Within r²SCAN+U, tetragonal MnSr$_{2}$F$_{6}$ in No. 136 is found to have a 3d-projected electron count per Mn site in the occupied bands of 5.1, an occupied Mn 3d band center relative to the valence band maximum of -1.58 eV, a 2p-projected electron count per F site in the occupied bands of 5.8 and an occupied F 2p band center relative to the valence band maximum of -3.79 eV.

a cubic strontium nitrate(111) slab in No. 205 (terminated by 3 O, with 3 O and 3 N beneath) was studied in r²SCAN, where its shift of the outer O atoms toward the vacuum, relative to the slab midplane equals -0.17 Å.

Sn on In's site in InGaAlSb3 in Imm2 (in the growth that favours it most) was studied in r²SCAN+rVV10 with HSE06 band edges, where its charge-state +1 formation energy (E$_{F}$ at the VB maximum) equals -0.18 eV, its charge-state 0 formation energy (E$_{F}$ at the VB maximum) equals 0.76 eV and its charge-state -1 formation energy (E$_{F}$ at the VB maximum) equals 2.06 eV.

Within r²SCAN, cubic AgMg$_{2}$Nd in No. 225 is found to have a K$_{0}$ of 50 GPa.